{"compound": "glassy Si₁₆Te₈₄", "method": "r2SCAN+rVV10", "remark": "a learned potential made the glass", "vibrational entropy at 300 K [k_B per atom]": 5.66, "vibrational zero-point energy [meV atom⁻¹]": 23.0}
{"compound": "Rb2CeCrO4", "space_group": "P-3m1", "method": "r2SCAN+U", "energy above hull (E_hull) [meV atom⁻¹]": 175, "electronic DOS g(E_F) [per eV per atom]": 0.39, "bare Sommerfeld coefficient [mJ/(mol K²)]": 7.28, "density ρ [g/cc]": 5.52}